Computed values

[DFT (r2SCAN)] UVSe3 (Pnma, #62): hole effective mass along the c axis = 2.0 m_e, hole effective mass along the a axis = 2.0 m_e, b-axis hole mass m_h,b = 2.2 m_e
[DFT (r2SCAN)] LaZn2PN4 (I-42m): m* of holes parallel to the (001) plane = 0.93 m_e, hole effective mass along the c axis = 0.83 m_e
[DFT (r2SCAN)] alpha-Dy2Si2O7: m_h* (14° from b*) = 7.9 m_e, hole eff. mass (13° from a) = 15 m_e
[r2SCAN+rVV10] C6H6N10O10 (P2_1/c, #14): hole eff. mass (10° from a) = 7.8 m_e, hole mass 10° off the ab-plane normal = 14 m_e, b-axis hole mass m_h,b = 40 m_e
[r2SCAN+U+rVV10] EuFe2Br8 (C2/m, #12): hole effective mass along the c axis = 7.7 m_e
[DFT (r2SCAN)] CaLaO2(O2) (Cm, #8): hole mass 20° off the ab-plane normal = 1.5 m_e, hole eff. mass (20° from a) = 3.9 m_e, b-axis hole mass m_h,b = 5.7 m_e
[r2SCAN+rVV10] Rb2HgBe2Br6 (P-1, #2): effective hole mass 8° away from the [110] direction = 2.6 m_e, effective hole mass 13° away from the [1−10] direction = 3.9 m_e, hole mass 10° off the ab-plane normal = 11 m_e
[r2SCAN+rVV10] CsPuSnTe3 (P2_1/m, #11): b-axis hole mass m_h,b = 1.4 m_e, hole mass 2° off the ab-plane normal = 2.0 m_e, hole eff. mass (2° from a) = 11 m_e
[DFT (r2SCAN)] CsK2F3 (P-3m1): m* of holes parallel to the (001) plane = 16 m_e, hole effective mass along the c axis = 13 m_e
[r2SCAN+rVV10] RbTlCl2 (P4/mmm, #123): m* of holes parallel to the (001) plane = 0.48 m_e, hole effective mass along the c axis = 0.64 m_e
[r2SCAN+rVV10] CsK2ScCl6 (R3, #146): m* of holes parallel to the (001) plane = 21 m_e, hole effective mass along the c axis = 19 m_e
[r2SCAN+rVV10] KTl2AsCl6 (R-3, #148): m* of holes parallel to the (001) plane = 4.8 m_e, hole effective mass along the c axis = 2.2 m_e
[r2SCAN+rVV10] Rb2U3SnS8 (R3m, #160): m* of holes parallel to the (001) plane = 7.6 m_e
[DFT (r2SCAN)] Na2Cu4S3 (C2/m, #12): b-axis hole mass m_h,b = 0.19 m_e, hole effective mass at 6° from the c axis = 2.0 m_e, effective mass of holes at 6° to the bc-plane normal = 4.8 m_e
[r2SCAN+U+rVV10] Pb3MnBr8 (C222, #21): hole effective mass along the c axis = 0.27 m_e, hole effective mass along the a axis = 0.28 m_e, b-axis hole mass m_h,b = 10 m_e
[r2SCAN+U] KMnCl3 (P4/mbm, #127): m* of holes parallel to the (001) plane = 4.9 m_e, hole effective mass along the c axis = 12 m_e